Calculated properties

cubic perovskite O3SrTa by DFT (r2SCAN) -> net magnetic moment 0.00 μB/formula unit
InKO8Se2 (space group R-3) by DFT (r2SCAN) -> net magnetic moment 0.00 μB/formula unit
BaO4Zn3 (space group P2_1/m) by HSEsol -> net magnetic moment 0.00 μB/formula unit
CrCu3As2 (space group P-4m2) by r²SCAN+rVV10 (remark: another spin order may be lower) -> net magnetic moment 2.42 μB/formula unit
ScNi4Al (space group F-43m) by DFT (r2SCAN) -> net magnetic moment 0.00 μB/formula unit
BaFeLa2O6 (space group R-3) by DFT (PBEsol) (remark: another spin order may be lower) -> net magnetic moment 2.0 μB/formula unit
AuTiZn (space group P-6m2) by DFT (r2SCAN) -> net magnetic moment 0.00 μB/formula unit
SmRh2Al3 (space group P6/mmm) by DFT (PBE) (remark: 4f moments left out) -> net magnetic moment 0.00 μB/formula unit